Computed values

At the DFT (PBEsol) level, Ti2Ge (I4/mcm) shows a K_0 of 140 GPa.
At the r2SCAN meta-GGA level, La3InO6 (Cmc2_1) shows a maximum squared thickness-shear coupling factor of 2.3 %, a largest effective e_31 of a substrate-clamped film of 0.45 C/m2 and a largest energy harvesting figure of merit e_31,f²/ε of 1.3 GPa.
At the r2SCAN+rVV10 level, NpSn2F8 (C2/m) shows an avg. Bader vol. (Np) of 15.4 Å³, an avg. Bader vol. (Sn) of 18.8 Å³ and an avg. Bader vol. (F) of 12.9 Å³.
According to r2SCAN meta-GGA, DyAu2Si2 (I4/mmm) has a volume-normalised absorption cross-section of a small spherical particle in water over 400–700 nm of 13 μm²/μm³ and a volume-normalised absorption cross-section of a small spherical particle in water over 700–1350 nm of 6.1 μm²/μm³.
At the HISS level, ZrAu4 (I4/m) (on the lattice of TiAu4) shows a density of electronic states g(E) within roughly 0.2 eV on either side of the Fermi level of 0.160 states/eV per atom.
At the PBE0 level, a vacancy of O next to a vacancy of O in Si2N2O (Cmc21) shows a pairing energy (positive = bound) for (V_O-V_O)^2+ from V_O^0 + V_O^2+ of 0.05 eV, a pairing energy (positive = bound) for (V_O-V_O)^0 from V_O^0 + V_O^0 of 0.13 eV, a pairing energy (positive = bound) for (V_O-V_O)^- from V_O^- + V_O^0 of 0.66 eV and a pairing energy (positive = bound) for (V_O-V_O)^2- from V_O^- + V_O^- of 0.49 eV.
At the r2SCAN+rVV10 level, BP(110) (F-43m)/HfO2(100) (P4_2/nmc) shows an interface separation energy of 1.24 J m⁻², a shortest interatomic distance across the interface of 1.42 Å and an interface dipole potential of 2.51 eV.
At the r2SCAN meta-GGA level, SrAu2Sn2 (I4/mmm) shows a L* value of 80, a CIELAB a* of 8, a CIELAB b* of 16 and a CIE 1976 a,b chroma of 18.
According to r2SCAN+U, CrF3 (chromium(III) fluoride) (R-3c) (remark: in its own antiferromagnetic order) has a net spin moment of 0.0 Bohr magnetons per atom.
At the DFT (PBEsol) level, Zr8Cu2AsP (P4/m) (at 5 GPa) shows a calculated energy gap of 0.0 eV.
According to r2SCAN meta-GGA, Fe3Ir (P4/mmm) (+3.6% biaxial strain in the (001) plane) has a net spin moment of 2.5 Bohr magnetons per atom.
According to r2SCAN meta-GGA, Y2GaSnGe (Pmmn) has a C44 of 17.6 GPa, a C55 of 36.2 GPa and a C66 of 67.6 GPa.
At the PBE0 level, Au2CaSiTe4 (I-42m) shows a calculated smallest valence-to-conduction band gap at the same k-point of 1.780 eV.
According to r2SCAN+rVV10 shifted to the HSE06 gap, Ba4PHS2 (Imma) has a zero-frequency electronic refractive index of 2.32, a high-frequency dielectric constant of 5.40, a n at 589 nm of 2.57, a static electronic birefringence of 0.046, a refractive-index anisotropy at 589 nm of 0.310 and a direct absorption onset at α = 1 μm⁻¹ of 1.48 eV.
At the r2SCAN+rVV10 level, SiO2(10-10) (P3_221)/InNbO4(010) (P2/c) shows a shortest interatomic distance across the interface of 1.69 Å.
According to r2SCAN meta-GGA, PtAuZn2 (Pmmm) has a Pt 5d contribution to N(E_F) in states per eV per Pt atom of 0.21, an Au 5d contribution to N(E_F) in states per eV per Au atom of 0.080 and a Zn 3d contribution to N(E_F) in states per eV per Zn atom of 0.006.